[r2SCAN] GaMg2Si (space group Amm2): nearest neighbours (Ga–Si) = 2.46 Å, nearest neighbours (Mg–Ga) = 2.70 Å, nearest neighbours (Mg–Si) = 2.70 Å
[r2SCAN] NpLi3Se4 (space group P2/c): nearest neighbours (Np–Se) = 2.67 Å, nearest neighbours (Li–Se) = 2.72 Å
[r2SCAN] La2Ni3IrSb4 (space group P-4m2): nearest neighbours (Ni–Sb) = 2.52 Å, nearest neighbours (Ir–Sb) = 2.63 Å, nearest neighbours (La–Ni) = 3.33 Å
[r2SCAN+rVV10] Rb2VTeSe2 (space group C2/m): nearest neighbours (V–Se) = 2.27 Å, nearest neighbours (V–Te) = 2.50 Å, nearest neighbours (Rb–Se) = 3.40 Å
[r2SCAN] EuPd3S4 (space group Pm-3n): nearest neighbours (Pd–S) = 2.37 Å, nearest neighbours (Eu–S) = 2.90 Å
[r2SCAN+rVV10] Au4I3Cl (space group Cmm2): nearest neighbours (Au–Cl) = 2.37 Å, nearest neighbours (Au–I) = 2.60 Å
[r2SCAN] Al4PtRh2Ni (space group R-3m): nearest neighbours (Ni–Al) = 2.50 Å, nearest neighbours (Rh–Al) = 2.53 Å, nearest neighbours (Pt–Al) = 2.61 Å
[r2SCAN] CsNa2C2O6 (space group C2/m): nearest neighbours (C–O) = 1.28 Å, nearest neighbours (Na–O) = 2.28 Å, nearest neighbours (Cs–O) = 3.23 Å
[r2SCAN] Ta2AmRb2O7 (space group I4/mmm): nearest neighbours (Ta–O) = 1.85 Å, nearest neighbours (Am–O) = 2.75 Å, nearest neighbours (Rb–O) = 2.86 Å
[r2SCAN+rVV10] C6H16CdN2O11 (space group C2/c): nearest neighbours (H–O) = 0.98 Å, nearest neighbours (N–H) = 1.02 Å, nearest neighbours (H–C) = 1.09 Å, nearest neighbours (C–O) = 1.24 Å, nearest neighbours (Cd–O) = 2.18 Å
[r2SCAN+rVV10] Mg5TeSe4 (space group I-4m2): nearest neighbours (Mg–Se) = 2.58 Å, nearest neighbours (Mg–Te) = 2.75 Å
[r2SCAN] In7Rh4Y3 (space group C2/m): nearest neighbours (Rh–In) = 2.64 Å, nearest neighbours (Y–Rh) = 3.06 Å
[r2SCAN] SnSrO3 (space group P4/mbm): nearest neighbours (Sn–O) = 2.05 Å, nearest neighbours (Sr–O) = 2.61 Å
[r2SCAN] Cu2ZnGeSe2S2 (space group Pmn21): nearest neighbours (Ge–S) = 2.26 Å, nearest neighbours (Cu–S) = 2.27 Å, nearest neighbours (Zn–S) = 2.33 Å, nearest neighbours (Ge–Se) = 2.38 Å
[r2SCAN] CsCl-type AuMg: nearest neighbours (Mg–Au) = 2.83 Å
[r2SCAN+rVV10] TlBiS2 (space group R-3m): nearest neighbours (Bi–S) = 2.84 Å, nearest neighbours (Tl–S) = 3.17 Å
[r2SCAN] Al8GaAu4Sr (space group P4mm): nearest neighbours (Au–Al) = 2.60 Å, nearest neighbours (Au–Ga) = 2.62 Å, nearest neighbours (Sr–Ga) = 3.27 Å
[r2SCAN+U] FeNiSr2O6 (space group Fm-3m): nearest neighbours (Fe–O) = 1.89 Å, nearest neighbours (Ni–O) = 1.93 Å, nearest neighbours (Sr–O) = 2.71 Å
[r2SCAN] In10ZnAgS16 (space group P-4m2): nearest neighbours (Zn–S) = 2.38 Å, nearest neighbours (In–S) = 2.53 Å, nearest neighbours (Ag–S) = 2.55 Å
[r2SCAN] Ba3(PSe4)(PO4) (space group P-1): nearest neighbours (P–O) = 1.54 Å, nearest neighbours (P–Se) = 2.19 Å, nearest neighbours (Ba–O) = 2.61 Å
[r2SCAN+rVV10] AgSbSe2 (space group C2/c): nearest neighbours (Ag–Se) = 2.53 Å, nearest neighbours (Sb–Se) = 2.64 Å
[r2SCAN+rVV10] Al2Rb3P3 (space group P21/m): nearest neighbours (Al–P) = 2.35 Å, nearest neighbours (Rb–P) = 3.31 Å
[r2SCAN+rVV10] BiScSe2 (space group R-3m): nearest neighbours (Sc–Se) = 2.67 Å, nearest neighbours (Bi–Se) = 2.87 Å
[r2SCAN+rVV10] C15H22O3 (space group P1): nearest neighbours (H–O) = 0.98 Å, nearest neighbours (C–H) = 1.09 Å, nearest neighbours (C–O) = 1.37 Å, nearest neighbours (C–C) = 1.39 Å